Calculated properties

Rb2Th(BO3)2 (R-3m) by r2SCAN -> unit-cell volume (hexagonal axes, 33 atoms) 516.5 Å³, volume per atom 15.65 Å³
V2MoPt (P4/mmm) by r2SCAN -> unit-cell volume 57.60 Å³, number of formula units Z 1, volume per atom 14.40 Å³
TiNbGaGe3 (C2) by r2SCAN -> unit-cell volume 192.6 Å³, number of formula units Z 2
Na2Zn2AsP (P-4m2) by PBEsol -> unit-cell volume (6 atoms) 115.7 Å³
LiIr2AgO6 (R3) by MACE-MPA-0 (machine-learned potential) -> unit-cell volume (hexagonal axes) 329.1 Å³, number of formula units Z 3, volume per atom 10.97 Å³
RbCuO (I4/mmm) by r2SCAN -> unit-cell volume 523.0 Å³, number of atoms in the cell 24, volume per atom 21.79 Å³
Li5ScPd6 (Cmmm) by r2SCAN -> unit-cell volume (Z = 2) 331.9 Å³, volume per atom 13.83 Å³
calcite-type indium borate by HSE06 -> unit-cell volume (hexagonal axes, 30 atoms) 314.4 Å³
Ru2Ge (Pnma) by r2SCAN -> unit-cell volume (12 atoms) 165.0 Å³
Co2FeAl (Fm-3m) by SevenNet-l3i5 (machine-learned potential) -> unit-cell volume 185.6 Å³, number of atoms in the cell 16
CuAu-ordered GaAlN2 (P-4m2) by PET-OMat-S (machine-learned potential) -> unit-cell volume 44.76 Å³, number of formula units Z 1, volume per atom 11.19 Å³
PSe2 (P21) by r2SCAN+rVV10 -> unit-cell volume 604.3 Å³, number of atoms in the cell 24
Ga4BAs3Sb2 (Cm) by PET-OMat-S (machine-learned potential) -> unit-cell volume (Z = 2) 475.1 Å³
Na2MgHfTe4 (P2/m) by PET-OMAD-S (machine-learned potential) -> unit-cell volume (Z = 1) 224.7 Å³
zirconium titanate (ZrTiO4) (Pmma) by r2SCAN -> unit-cell volume 154.9 Å³, number of atoms in the cell 12, volume per atom 12.91 Å³
TiTaFeCoAs2 (Pmn21) by r2SCAN -> unit-cell volume (Z = 2) 177.1 Å³
CoZn6Pd (P4/mmm) by r2SCAN -> unit-cell volume (8 atoms) 105.6 Å³
HfZr3Cu2 (P4mm) by LDA -> unit-cell volume 107.4 Å³, number of formula units Z 1
AsP (P213) by r2SCAN -> unit-cell volume (8 atoms) 174.3 Å³
CoAl3 (Cmcm) by PBEsol -> unit-cell volume (16 atoms) 215.7 Å³, volume per atom 13.48 Å³
GeSH2 (Cm) by r2SCAN+rVV10 (remark: doubtful: it relaxed to a cell whose proportions differ from the given one's by over 8%) -> unit-cell volume 153.6 Å³, number of atoms in the cell 8
PbGeSi3 (R3m) by HSE06 -> unit-cell volume (hexagonal axes) 722.4 Å³, number of formula units Z 6, volume per atom 24.08 Å³
Mo4Se7Te (Pm) by GFN1-xTB (tight binding) (remark: doubtful: it relaxed to a cell whose proportions differ from the given one's by over 8%) -> unit-cell volume 242.1 Å³, number of formula units Z 1
Hf4Zr3SbO16 (P1) by r2SCAN -> unit-cell volume (96 atoms) 1103 Å³
L-antimony(III) oxyfluoride by HSE06+D3 -> unit-cell volume 192.6 Å³, number of formula units Z 4, volume per atom 16.05 Å³
chabazite-type aluminum phosphate by r2SCAN+rVV10 -> unit-cell volume (hexagonal axes, Z = 18) 2457 Å³
C14 HfAl2 by PBEsol -> unit-cell volume 203.8 Å³, number of formula units Z 4
WFeCo4Al2 (R-3m) by PBEsol -> unit-cell volume (hexagonal axes) 283.4 Å³, number of formula units Z 3
Li2PbSnS5 (P3m1) by rev-vdW-DF2 -> unit-cell volume 185.6 Å³, number of formula units Z 1
ScZr2N3 (Immm) by r2SCAN -> unit-cell volume 141.7 Å³, number of formula units Z 2
KCrP2O7 (C2) by PET-OMat-S (machine-learned potential) -> unit-cell volume (22 atoms) 350.8 Å³, volume per atom 15.94 Å³
YMn2Si2 (I4/mmm) by PBEsol -> unit-cell volume 151.2 Å³, number of formula units Z 2